Calculated properties

## Ca(N3)2·2H2O in No. 14
r2SCAN+rVV10 results
mean Bader charge (Ca): 1.66 e
mean Bader charge (O): -1.29 e
mean Bader charge (N): -0.26 e
mean Bader charge (H): 0.62 e

## AgC3O4N in Pbca
r2SCAN meta-GGA results
mean Bader charge (Ag): 0.82 e
mean Bader charge (C): 0.77 e
mean Bader charge (O): -0.84 e
mean Bader charge (N): 0.25 e

## Yb2P2O7 in No. 12
r2SCAN meta-GGA results
mean Bader charge (Yb): 1.69 e
mean Bader charge (P): 3.89 e
mean Bader charge (O): -1.59 e

## BaAuIn2Si in No. 107
r2SCAN meta-GGA results
mean Bader charge (Ba): 1.28 e
mean Bader charge (Au): -1.18 e
mean Bader charge (In): 0.22 e
mean Bader charge (Si): -0.55 e